Computed values

Within r2SCAN+rVV10 with HSE06 band edges, P6/mmm ZrB2(10-11) on Fm-3m RbH(100) (remark: this method failed a lab check: a barrier's change between two metals on one substrate) is found to have a φBn of 0.667 eV and a φBp of 3.23 eV.
InTe (111) on a CdF2 (110) substrate, fit 3 was studied in r2SCAN+rVV10 with HSE06 band edges (remark: this method failed a lab check: a barrier's change between two metals on one substrate), where its φBn equals 0.426 eV and its φBp equals 4.80 eV.